Calculated properties

Ca3VN3 (Cmcm) by Boltzmann equation in the hybrid HSE06 → relative coherence contribution to the lattice thermal conductivity at 300 K (BTE, HSE06) 5.58 %, HSE06 Boltzmann-transport lattice thermal conductivity anisotropy (highest/lowest direction) at 300 K 1.46, phonon thermal conductivity κ_ph in the direction where it is lowest, from the Boltzmann equation with HSE06 at 300 K 6.21 W/mK, mean ratio of phonon linewidth to phonon frequency at 300 K from the Boltzmann equation with HSE06 force constants 1.54 %, HSE06 lattice thermal conductivity κ_lat at 300 K, averaged over x, y and z 7.66 W/mK
In2AlP3 (I-4m2) by Boltzmann equation in the hybrid HSE06 → relative coherence contribution to the lattice thermal conductivity at 300 K (BTE, HSE06) 0.25 %, HSE06 Boltzmann-transport lattice thermal conductivity anisotropy (highest/lowest direction) at 300 K 1.42, phonon thermal conductivity κ_ph in the direction where it is lowest, from the Boltzmann equation with HSE06 at 300 K 28.60 W/mK, mean ratio of phonon linewidth to phonon frequency at 300 K from the Boltzmann equation with HSE06 force constants 0.46 %, HSE06 lattice thermal conductivity κ_lat at 300 K, averaged over x, y and z 36.5 W/mK
alpha-thorium orthosilicate by Boltzmann equation in the hybrid HSE06 → relative coherence contribution to the lattice thermal conductivity at 300 K (BTE, HSE06) 1.92 %, HSE06 Boltzmann-transport lattice thermal conductivity anisotropy (highest/lowest direction) at 300 K 1.34, phonon thermal conductivity κ_ph in the direction where it is lowest, from the Boltzmann equation with HSE06 at 300 K 13.97 W/mK, mean relative phonon linewidth at 300 K (HSE06) 0.9 %, average κ_L at 300 K (HSE06, BTE) 15.55 W/mK
Ga2CuAsS2 (I-4m2) by Boltzmann equation in the hybrid HSE06 → relative coherence contribution to the lattice thermal conductivity at 300 K (BTE, HSE06) 1.23 %, HSE06 Boltzmann-transport lattice thermal conductivity anisotropy (highest/lowest direction) at 300 K 1.52, phonon thermal conductivity κ_ph in the direction where it is lowest, from the Boltzmann equation with HSE06 at 300 K 7.15 W/mK, mean ratio of phonon linewidth to phonon frequency at 300 K from the Boltzmann equation with HSE06 force constants 1.92 %, HSE06 lattice thermal conductivity κ_lat at 300 K, averaged over x, y and z 9.64 W/mK
Ca4Sb2O9 (P-3c1) by Boltzmann equation in the hybrid HSE06 → relative coherence contribution to the lattice thermal conductivity at 300 K (BTE, HSE06) 8.86 %, HSE06 Boltzmann-transport lattice thermal conductivity anisotropy (highest/lowest direction) at 300 K 1.03, phonon thermal conductivity κ_ph in the direction where it is lowest, from the Boltzmann equation with HSE06 at 300 K 4.97 W/mK, mean relative phonon linewidth at 300 K (HSE06) 1.7 %, HSE06 lattice thermal conductivity κ_lat at 300 K, averaged over x, y and z 5.08 W/mK
LiAlSi (F-43m) by Boltzmann equation in the hybrid HSE06 → relative coherence contribution to the lattice thermal conductivity at 300 K (BTE, HSE06) 0.72 %, HSE06 Boltzmann-transport lattice thermal conductivity anisotropy (highest/lowest direction) at 300 K 1.00, phonon thermal conductivity κ_ph in the direction where it is lowest, from the Boltzmann equation with HSE06 at 300 K 19.84 W/mK, mean relative phonon linewidth at 300 K (HSE06) 0.8 %, average κ_L at 300 K (HSE06, BTE) 19.84 W/mK